DFT results

Ag2F8SrZn (space group P-1) / r²SCAN shifted to the HSE06 gap / RI at 589 nm (51° from the c axis): 1.56 / RI at 589 nm (40° from the c axis): 1.84 / RI at 589 nm (vibration direction 43° from b): 1.89
In6LaY5 (space group Immm) / DFT (r2SCAN) (remark: metallic, and in good metals electrons carry most of the heat) / carrier thermal conductivity at 300 K according to the Wiedemann–Franz law: 19 W/m-K / B/G: 2.74 / speed of sound (longitudinal): 3.69 km s⁻¹ / shear wave velocity: 1.83 km s⁻¹ / average acoustic velocity: 2.05 km s⁻¹ / Debye temperature (ΘD): 203 K / glass limit of κ_lat: 0.45 W/m-K
Gd2BiO2(101) (I4/mmm)/indium nitride (10-10) (P63mc) interface / r²SCAN+rVV10 (remark: this method failed a lab check: work of separation) / ideal work of separation: 1.49 J/m²
Be2F8LaRb (space group R-3) / DFT (r2SCAN) / ΔHf: -3.72 eV atom⁻¹